First-principles data

ZnMnO3 [Pnma] by r²SCAN+U → effective electron mass in the b direction 1.3 m₀, m_e* along a 3.1 m₀, m_e* along c 8.3 m₀
LuFe2B2 [I4/mmm] by r²SCAN + spin-orbit coupling → iron orbital moment m_orb for S ∥ c 0.030 μB, orbital moment of Fe for a-axis magnetisation 0.039 μB, orbital moment of B for a-axis magnetisation -0.002 μB